When Sb on Ge's site in orthorhombic GeS2 (Fdd2) (site 16b at 0.12 0.11 0.27, in the growth that favours it most) is calculated with r2SCAN+rVV10 with HSE06 band edges, the formation energy at the VBM for charge state +1 is -0.39 eV, the formation energy at the VBM for charge state 0 is 1.31 eV and the formation energy at the VBM for charge state -1 is 3.38 eV. When Zn vacancy in MgCdZn2Se4 (I-42m) (in the growth that favours it most) is calculated with r2SCAN+rVV10 with HSE06 band edges (remark: further charges may be stable), the formation energy at the VBM for charge state +4 is 2.65 eV, the formation energy at the VBM for charge state +3 is 1.92 eV, the formation energy at the VBM for charge state +2 is 1.65 eV, the formation energy at the VBM for charge state 0 is 2.37 eV, the formation energy at the VBM for charge state -1 is 2.77 eV and the formation energy at the VBM for charge state -2 is 4.01 eV. When oxygen-site fluorine (FO) in MgSr$_{2}$BaSi$_{2}$O$_{8}$ (P$\bar{3}$m1) (defect at 2d (1/3, 2/3, 1.0), optimal synthesis conditions for its formation) is calculated with r2SCAN with HSE06 band edges, the formation energy at the VBM for charge state +1 is -3.06 eV, the formation energy at the VBM for charge state 0 is 2.69 eV and the formation energy at the VBM for charge state -1 is 7.35 eV. We ran r2SCAN+rVV10 with HSE06 band edges on indium-site chromium (CrIn) in indium phosphide (InP) (growth conditions giving the lowest defect formation energy) and found that its formation energy at the VBM for charge state +1 is 1.18 eV, its formation energy at the VBM for charge state 0 is 1.60 eV, its formation energy at the VBM for charge state -1 is 2.66 eV and its formation energy at the VBM for charge state -2 is 4.43 eV. We ran r2SCAN+rVV10 with HSE06 band edges on a vacancy on the oxygen sublattice (VO) in BiO$_{4}$I (Pca2$_{1}$) (Wyckoff position 4a at (0.12, 0.22, 0.39), chemical potentials set by the host's decomposition phases) (remark: further charges may be stable) and found that its formation energy at the VBM for charge state +2 is -1.54 eV, its formation energy at the VBM for charge state +1 is 0.21 eV and its formation energy at the VBM for charge state 0 is 1.47 eV. When a neodymium antisite on the erbium site (NdEr) in neodymium erbium sulfide (NdEr$_{3}$S$_{6}$) (P2$_{1}$/m) (2e site, x = 0.68, y = 0.25, z = 0.0, in the growth limit that most favours the defect) is calculated with r2SCAN with HSE06 band edges, the formation energy at the VBM for charge state +2 is 0.54 eV and the formation energy at the VBM for charge state 0 is -0.02 eV. We ran r2SCAN+rVV10 with HSE06 band edges on zinc-site lithium (LiZn) in AlZnSbTe (R3m) (growth conditions giving the lowest defect formation energy) and found that its formation energy at the VBM for charge state 0 is 1.07 eV and its formation energy at the VBM for charge state -1 is 1.13 eV. When oxygen-site nitrogen (NO) in GaBiTeO$_{6}$ (P312) (growth conditions giving the lowest defect formation energy) is calculated with r2SCAN with HSE06 band edges (remark: further charges may be stable), the formation energy at the VBM for charge state 0 is 4.11 eV and the formation energy at the VBM for charge state -1 is 5.25 eV. When magnesium-site aluminum (AlMg) in MgCu$_{2}$SiSe$_{3}$S (Cm) (growth conditions giving the lowest defect formation energy) is calculated with r2SCAN with HSE06 band edges, the formation energy at the VBM for charge state +1 is -0.12 eV, the formation energy at the VBM for charge state -1 is 4.00 eV, the formation energy at the VBM for charge state -2 is 6.70 eV and the formation energy at the VBM for charge state -3 is 9.41 eV. When Cr on Mg's site in Mg4Se3S (Pmn21) (site 2a at 0 0.15 0, in the growth that favours it most) is calculated with r2SCAN+rVV10 with HSE06 band edges, the formation energy at the VBM for charge state +2 is -0.79 eV, the formation energy at the VBM for charge state +1 is -0.44 eV, the formation energy at the VBM for charge state 0 is 0.94 eV and the formation energy at the VBM for charge state -1 is 3.90 eV. When a selenium self-interstitial (Se$_\text{i}$) in copper molybdenum selenide (Cu$_{2}$MoSe$_{4}$) (P$\bar{4}$2m) (growth conditions giving the lowest defect formation energy) is calculated with r2SCAN+rVV10 with HSE06 band edges, the formation energy at the VBM for charge state +1 is 1.10 eV, the formation energy at the VBM for charge state 0 is 1.52 eV and the formation energy at the VBM for charge state -1 is 3.15 eV. We ran r2SCAN+rVV10 with HSE06 band edges on interstitial hydrogen (H$_\text{i}$) in barium indium phosphide (Ba$_{2}$In$_{5}$P$_{5}$) (Pnma) (growth conditions giving the lowest defect formation energy) (remark: further charges may be stable) and found that its formation energy at the VBM for charge state +1 is 1.04 eV and its formation energy at the VBM for charge state -1 is 1.26 eV. When yttrium-site erbium (ErY) in yttrium tungsten oxide (Y$_{6}$WO$_{12}$) (R$\bar{3}$) (growth conditions giving the lowest defect formation energy) is calculated with r2SCAN with HSE06 band edges (remark: further charges may be stable), the formation energy at the VBM for charge state 0 is 0.10 eV. When Nb on Hf's site in Cu2HfTe2Se (C2/m) (in the growth that favours it most) is calculated with r2SCAN with HSE06 band edges, the formation energy at the VBM for charge state +1 is 0.98 eV, the formation energy at the VBM for charge state 0 is 1.22 eV, the formation energy at the VBM for charge state -1 is 2.07 eV and the formation energy at the VBM for charge state -2 is 3.30 eV. We ran r2SCAN with HSE06 band edges on a bromine self-interstitial (Br$_\text{i}$) in K$_{3}$B$_{6}$O$_{10}$Br (R3m) (growth conditions giving the lowest defect formation energy) and found that its formation energy at the VBM for charge state +1 is 1.06 eV, its formation energy at the VBM for charge state 0 is 3.08 eV and its formation energy at the VBM for charge state -1 is 6.05 eV. We ran r2SCAN+rVV10 with HSE06 band edges on cadmium-site indium (InCd) in CdAg$_{2}$SiTe$_{4}$ (I$\bar{4}$2m) (growth conditions giving the lowest defect formation energy) and found that its formation energy at the VBM for charge state +1 is 0.10 eV, its formation energy at the VBM for charge state 0 is 1.09 eV and its formation energy at the VBM for charge state -1 is 2.17 eV. When interstitial hydrogen (H$_\text{i}$) in CdSbP (C2) (growth conditions giving the lowest defect formation energy) is calculated with r2SCAN+rVV10 with HSE06 band edges, the formation energy at the VBM for charge state +1 is 0.60 eV, the formation energy at the VBM for charge state 0 is 1.31 eV and the formation energy at the VBM for charge state -1 is 2.44 eV. We ran r2SCAN+rVV10 with HSE06 band edges on a vacancy on the iodine sublattice (VI) in strontium bismuth iodide (Sr$_{4}$BiI$_{5}$) (C2/m) (4i site at (0.33, 0, 0.65), under the growth conditions most favorable for the defect) and found that its formation energy at the VBM for charge state +1 is -0.34 eV, its formation energy at the VBM for charge state 0 is 0.74 eV and its formation energy at the VBM for charge state -1 is 2.94 eV. When a magnesium antisite on the zinc site (MgZn) in ordered Mg$_{0.5}$Zn$_{0.5}$Se (Pna2$_{1}$) (growth conditions giving the lowest defect formation energy) is calculated with r2SCAN+rVV10 with HSE06 band edges, the formation energy at the VBM for charge state 0 is 0.01 eV. We ran r2SCAN with HSE06 band edges on oxygen-site fluorine (FO) in magnesium gallium oxide (MgGa$_{4}$O$_{7}$) (C2/c) (8f site at (0.1, 0.24, 0.61), most favorable growth conditions for the defect) and found that its formation energy at the VBM for charge state +1 is -2.48 eV and its formation energy at the VBM for charge state -1 is 5.68 eV. We ran r2SCAN with HSE06 band edges on oxygen-site chlorine (ClO) in yttrium cobalt oxide (YCoO$_{3}$) (Pnma) (8d site (0.2, 0.55, 0.69), in equilibrium with the host's decomposition products) and found that its formation energy at the VBM for charge state +1 is 1.25 eV and its formation energy at the VBM for charge state 0 is 3.72 eV. We ran r2SCAN with HSE06 band edges on a lanthanum antisite on the silver site (LaAg) in AgLaOTe (P4/nmm) (growth conditions giving the lowest defect formation energy) and found that its formation energy at the VBM for charge state +2 is 1.40 eV, its formation energy at the VBM for charge state +1 is 2.72 eV, its formation energy at the VBM for charge state 0 is 4.30 eV, its formation energy at the VBM for charge state -1 is 5.95 eV, its formation energy at the VBM for charge state -2 is 7.66 eV and its formation energy at the VBM for charge state -3 is 9.72 eV. When zinc-site indium (InZn) in zinc rhodium fluoride (ZnRhF$_{5}$) (C2/c) (growth conditions giving the lowest defect formation energy) is calculated with r2SCAN with HSE06 band edges (remark: further charges may be stable), the formation energy at the VBM for charge state +1 is -1.46 eV and the formation energy at the VBM for charge state 0 is 0.53 eV. When C on As's site in chalcopyrite ZnGeAs2 (I-42d) (in the growth that favours it most) is calculated with r2SCAN with HSE06 band edges, the formation energy at the VBM for charge state 0 is 2.54 eV and the formation energy at the VBM for charge state -1 is 2.55 eV. We ran r2SCAN with HSE06 band edges on a nickel antisite on the magnesium site (NiMg) in lanthanum magnesium nickel oxide (La$_{2}$MgNiO$_{6}$) (R$\bar{3}$) (growth conditions giving the lowest defect formation energy) and found that its formation energy at the VBM for charge state 0 is 0.09 eV. We ran r2SCAN+rVV10 with HSE06 band edges on silicon-site boron (BSi) in Al$_{2}$SiTe (I$\bar{4}$2d) (growth conditions giving the lowest defect formation energy) and found that its formation energy at the VBM for charge state 0 is 1.56 eV and its formation energy at the VBM for charge state -1 is 1.61 eV. We ran r2SCAN with HSE06 band edges on interstitial H in Be2C (Fm-3m) (in the growth that favours it most) and found that its formation energy at the VBM for charge state +1 is 2.16 eV and its formation energy at the VBM for charge state -1 is 5.18 eV. When fluorine-site sulfur (SF) in Sr$_{3}$B$_{6}$O$_{11}$F$_{2}$ (P2$_{1}$) (Wyckoff 2a (0.37, 0.92, 0.39), at the chemical potential limit that most favors the defect) is calculated with r2SCAN with HSE06 band edges, the formation energy at the VBM for charge state +3 is -2.14 eV, the formation energy at the VBM for charge state +2 is -1.57 eV, the formation energy at the VBM for charge state 0 is 1.67 eV and the formation energy at the VBM for charge state -1 is 4.57 eV. When Sc on Er's site in K4Er3ScO8 (R-3m) (in the growth that favours it most) is calculated with r2SCAN with HSE06 band edges, the formation energy at the VBM for charge state 0 is 0.04 eV. We ran r2SCAN+rVV10 with HSE06 band edges on Se on I's site in α-ZrI2 (P21/m) (site 2e at 0.95 0.25 0.65, in the growth that favours it most) and found that its formation energy at the VBM for charge state 0 is 0.68 eV and its formation energy at the VBM for charge state -1 is 1.26 eV. When tellurium-site bromine (BrTe) in InSiTe (R$\bar{3}$m) (growth conditions giving the lowest defect formation energy) is calculated with r2SCAN+rVV10 with HSE06 band edges (remark: further charges may be stable), the formation energy at the VBM for charge state +1 is 0.01 eV and the formation energy at the VBM for charge state -1 is 1.60 eV. We ran r2SCAN with HSE06 band edges on a vacancy on the magnesium sublattice (VMg) in strontium magnesium hydride (Sr$_{2}$MgH$_{6}$) (P$\bar{3}$m1) (equilibrated with the crystal's decomposition phases) (remark: further charges may be stable) and found that its formation energy at the VBM for charge state +2 is -0.58 eV, its formation energy at the VBM for charge state +1 is 1.85 eV, its formation energy at the VBM for charge state 0 is 2.46 eV and its formation energy at the VBM for charge state -2 is 7.03 eV.